First-principles data

## Sr₃Li₄Ge₂N₆ (space group C2/m, monoclinic)
SevenNet-0 (machine-learned potential) results
ΔE_f: -0.64 eV atom⁻¹

## TiTa3N4 (space group Pm-3m)
r²SCAN results
theoretical density: 12.95 g/cm3
energy above the convex hull of competing phases: 265 meV atom⁻¹
cohesive energy (E_coh): 7.20 eV atom⁻¹
electronic density of states at the Fermi level N(E_F): 0.42 per eV per atom

## Au₅Mn₂ (space group C2/m, monoclinic)
r²SCAN results
Mn 3d electron count per atom (filled states): 5.5
normalized first moment of the occupied Mn 3d projected density of states about E_F: -3.54 eV
Au 5d electron count per atom (filled states): 9.7
normalized first moment of the occupied Au 5d projected density of states about E_F: -4.79 eV

## Zr₄SeS (space group C2/m, monoclinic)
r²SCAN results
ΔE_f: -1.13 eV atom⁻¹